DFT results

P2 S7 Zn2 (C2) by DFT (r2SCAN) (remark: signs depend on the cell's orientation) -> piezoelectric coefficient e34 -0.10 C/m², piezoelectric coefficient e36 -0.05 C/m²
Bi1 O6 Sc1 Zn2 (R3) by DFT (r2SCAN) (remark: signs depend on the cell's orientation) -> piezoelectric coefficient e11 -0.11 C/m², piezoelectric coefficient e14 -0.13 C/m², piezoelectric coefficient e15 0.51 C/m², piezoelectric coefficient e22 -0.07 C/m², piezoelectric coefficient e31 1.24 C/m², piezoelectric coefficient e33 0.89 C/m²